Task: estimate the PBE result for tetrataenite (FeNi).
Answer: cell volume (2 atoms) 22.91 Å³

Task: estimate the HSEsol result for cadmium gallium aluminum sulfide (CdGaAlS4) (space group I-4).
Answer: unit cell volume (14 atoms) 309.3 Å³ and volume per atom 22.09 Å³

Task: estimate the r2SCAN+rVV10 result for Ca2Mg(CN2)3 (space group R-3c).
Answer: conventional cell volume (hexagonal axes, 72 atoms) 934.6 Å³

Q: What does r2SCAN give for GeB4O7 (space group P1)?
A: The unit cell volume (12 atoms) is 101.6 Å³.